| Compound | Space group | Case | Theory | Relative energy of the half-Heusler form by the RPA [meV per atom] | Absolute RPA energy difference from the half-Heusler form [meV per atom] |
|---|---|---|---|---|---|
| NaCdP | P4/nmm, tetragonal | type: half-Heusler | the RPA on a second structure type (on r²SCAN's orbitals) | 18 | 18 |